Simulation summary

When Ni₂BaSi (Pmmn) is calculated with r2SCAN, the mean atomic volume is 19.7 Å3/atom. We ran r2SCAN+D4 on TiRh₂Te₆ (P3̄m1) and found that its mean atomic volume is 25.4 Å3/atom. When SnPbSSe (P2/m) (-1.6% biaxial strain in the (010) plane) is calculated with MACE-MPA-0 (machine-learned potential), the mean atomic volume is 27.2 Å3/atom. We ran r2SCAN on ScMnPd2Sb2 (P-4m2) and found that its mean atomic volume is 20.7 Å3/atom. We ran LDA on Al₅P₂AsSb₂ (R3m) and found that its mean atomic volume is 23.6 Å3/atom. When PuCa₂O₅ (C2/c) is calculated with r2SCAN, the mean atomic volume is 15.0 Å3/atom. When Pd7Pt5 (Cm) is calculated with r2SCAN, the mean atomic volume is 15.1 Å3/atom. We ran PET-OMat-S (machine-learned potential) on Ga₂SeS₂ (Imm2) and found that its mean atomic volume is 23.8 Å3/atom.